Computed values

DFT-PBE predicts that fluorite-type Sn2Pt has a unit cell volume of 280.4 Å³ and a number of atoms in the cell of 12.
WC gives CsCl-type thallous iodide (Pm-3m) a unit cell volume (Z = 1) of 69.50 Å³.
DFT-PBE predicts that PtPdIr2Si4 (Pm) has a cell volume (8 atoms) of 119.1 Å³.
r2SCAN+rVV10 gives BaGa2Te2Se2 (Cccm) a unit-cell volume (Z = 4) of 899.9 Å³.
DFT-r2SCAN gives chalcopyrite copper gallium selenide (I-42d) a cell volume V (16 atoms) of 349.8 Å³ and a volume per atom of 21.86 Å³.
DFT-PBEsol predicts that SiGe3 (R3m) has a volume of the unit cell (hexagonal axes) of 528.6 Å³ and a number of formula units Z of 6.
r2SCAN+U predicts that LiCo3Fe7GeO16 (R3m) has a cell volume (hexagonal axes) of 896.3 Å³ and a number of formula units Z of 3.
SevenNet-l3i5+D3(BJ) (machine-learned potential) gives InSi2NbO8 (I-4m2) a cell volume (24 atoms) of 260.1 Å³ and a volume per atom of 10.84 Å³.
SCAN+rVV10 predicts that Ir2Ni (P-3m1) has a cell volume V (3 atoms) of 37.80 Å³.
DFT-PBEsol gives Mg2IrPt (Fm-3m) a cell volume V (16 atoms) of 237.6 Å³.
N12 predicts that Al4CuIr5 (P4/mmm) has a conventional cell volume of 132.2 Å³ and a number of atoms in the cell of 10.
DFT (LDA) gives InYF6 (Fm-3m) a conventional cell volume of 585.2 Å³, a number of formula units Z of 4 and a volume per atom of 18.29 Å³.
DFT-r2SCAN gives AgKCs6O2 (P-6m2) a volume of the conventional unit cell of 532.8 Å³ and a number of atoms in the cell of 10.
r2SCAN+rVV10 gives Sc4N3Br (P6_3/mmc) a unit cell volume (Z = 2) of 215.5 Å³.
DFT-PBE predicts that Ni2ReSn (Fm-3m) has a volume of the conventional unit cell (16 atoms) of 227.0 Å³ and a volume per atom of 14.19 Å³.
DFT-r2SCAN predicts that PbGeF6 (R-3) has a unit-cell volume (hexagonal axes, 24 atoms) of 301.9 Å³ and a volume per atom of 12.58 Å³.